Simulation summary

## Mg2Hg3Se5 [I-4m2, tetragonal]
r2SCAN results
unit cell volume: 562.0 Å³
number of formula units Z: 2

## PbSiGe6 [Amm2, orthorhombic]
LDA results
unit cell volume (Z = 2): 390.3 Å³

## GdCd4O(BO3)3 [Cm, monoclinic]
HSE06+D3 results
unit cell volume: 424.4 Å³
number of atoms in the cell: 36
volume per atom: 11.79 Å³

## TaRe2B6 [Cmcm, orthorhombic]
PBE results
unit cell volume (Z = 4): 343.1 Å³

## Ag7CuB24O40 [P1, triclinic]
r2SCANh results
unit cell volume: 661.7 Å³
number of formula units Z: 1

## Mo2SeTe3 [P3m1, trigonal]
rev-vdW-DF2 results
unit cell volume: 144.3 Å³
number of formula units Z: 1
volume per atom: 24.05 Å³

## RhCuAg2 [P4/mmm]
PET-OMat-S (machine-learned potential) results
unit cell volume: 61.22 Å³
number of atoms in the cell: 4

## Mg4Al [Immm, orthorhombic]
optPBE-vdW results
unit cell volume (Z = 2): 215.5 Å³

## SrMn2As2 [P-3m1, trigonal]
B3LYP results
unit cell volume (5 atoms): 123.4 Å³

## LuZr3S6 [C2/m, monoclinic]
r2SCAN results
unit cell volume (Z = 2): 422.2 Å³
volume per atom: 21.11 Å³

## HfZn7 [Fm-3m, cubic]
HSE06 results
unit cell volume: 523.7 Å³
number of atoms in the cell: 32

## ZnSn2As2 [I41/amd, tetragonal]
r2SCAN+rVV10 results
unit cell volume (20 atoms): 539.4 Å³

## Sr4Mn3O8Cl2 [I4/mmm, tetragonal]
r2SCAN+U+rVV10 results
unit cell volume: 473.3 Å³
number of formula units Z: 2

## CoPt2Ni2Si4 [P3m1, trigonal]
SevenNet-0 (machine-learned potential) results
unit cell volume: 126.7 Å³
number of atoms in the cell: 9
volume per atom: 14.08 Å³

## trigonal Te [P3121]
PET-MAD-S 1.6+D3(BJ) (machine-learned potential) results
unit cell volume (3 atoms): 104.7 Å³

## BiSb5Se6Te3 [P3m1, trigonal]
HSE06+D3 results
unit cell volume (15 atoms): 435.6 Å³
volume per atom: 29.04 Å³